DFT results

At the r2SCAN+D3(BJ)-ATM level, Ti3V2N4 [C2/m] shows a unit-cell volume of 178.0 Å³ and a number of atoms in the cell of 18. At the LDA level, LaZn2Al2 [I4/mmm] shows a conventional cell volume of 187.7 Å³ and a number of atoms in the cell of 10. At the PET-OMat-S+D3(BJ) (machine-learned potential) level, Sc3GaN4 [I4/mmm] shows a unit cell volume of 174.5 Å³ and a number of formula units Z of 2. According to r2SCAN, CaRh [Cmcm] has a unit cell volume of 328.5 Å³ and a number of atoms in the cell of 16. At the vdW-DF-C09 level, CaCrF6 [Fm-3m] shows a unit cell volume (32 atoms) of 535.6 Å³. At the PBEsol level, SiHfS4 [Cmmm] shows a conventional cell volume of 231.0 Å³ and a number of atoms in the cell of 12. According to PBEsol, CdMg2ZnO4 [Amm2] has a cell volume V (16 atoms) of 215.7 Å³. At the r2SCAN level, In5P4As [R-3m] shows a cell volume V (hexagonal axes) of 635.5 Å³ and a number of atoms in the cell of 30. At the PBEsol+SOC level, Ta [Im-3m] shows a cell volume of 35.25 Å³ and a number of atoms in the cell of 2. At the TM level, In5AlN3P3 [P3m1] shows a volume of the conventional unit cell (12 atoms) of 231.0 Å³. At the r2SCAN level, WC-type tantalum(III) nitride shows a volume of the unit cell (Z = 1) of 21.54 Å³. According to GFN1-xTB (tight binding), TiSi5N8 [R-3m] has a unit cell volume (hexagonal axes, 42 atoms) of 375.2 Å³. According to GFN1-xTB (tight binding), zincblende boron monoarsenide has a cell volume (8 atoms) of 104.5 Å³. At the r2SCAN level, AgCo2O4 [P2/m] shows a unit cell volume of 83.23 Å³, a number of formula units Z of 1 and a volume per atom of 11.89 Å³. At the SevenNet-l3i5 (machine-learned potential) level, Au5In [R32] shows a cell volume (hexagonal axes, Z = 3) of 338.0 Å³. According to r2SCAN+rVV10, bcc elemental antimony has a volume of the unit cell (2 atoms) of 53.02 Å³.